First-principles data

When Au₄InMg₂Zn (space group R3̄m, rhombohedral) is calculated with DFT (r2SCAN), the field gradient Vzz (Mg) is 0.29 ×10²¹ V/m², the field gradient's asymmetry (Mg) is 0.00, the quadrupole coupling size (Mg) is 1.42 MHz, the highest NQR line (Mg) is 0.425 MHz, the field gradient Vzz (Zn) is -1.06 ×10²¹ V/m² and the field gradient's asymmetry (Zn) is 0.00.
When CoSe₃TlU (space group Cmcm, orthorhombic) is calculated with r²SCAN+rVV10, the formation energy is -0.94 eV/atom.
When La₂P₃Pt₇Sc (space group I4̄m2, tetragonal) is calculated with DFT (r2SCAN), the absorption of a small sphere in water (400 to 700 nm) is 14 μm²/μm³ and the absorption of a small sphere in water (700 to 1350 nm) is 4.3 μm²/μm³.
We ran DFT (PBEsol) on CuHfZr₄ (space group P4/mmm, tetragonal) (in the HfZr₄Ag lattice) and found that its lowest optical phonon at the zone centre (negative if imaginary) is 54.24 cm⁻¹.
We ran r²SCAN+U on β-NaO₇P₂Ti and found that its elastic constant (C46) is -17.3 GPa.
We ran DFT (r2SCAN) on ScGaO3 (space group Pnma) and found that its electronic permittivity by r2SCAN is 4.50.
When LiC₅H₃O₄N₂·H₂O (space group P1, triclinic) is calculated with DFT (r2SCAN), the density is 1.72 g/cm³, the energy above competing phases is 81 meV/atom and the cohesive energy is 5.01 eV/atom.
We ran DFT (r2SCAN) on the (111) surface of Nb₆SbTe (space group Pm3̄, cubic) (top layer 3 Nb, then Te and, on the other side, top layer Sb, then 3 Nb) and found that its mean surface energy is 2.09 J/m² and its mean tensile surface stress averaged over directions is 1.5 N/m.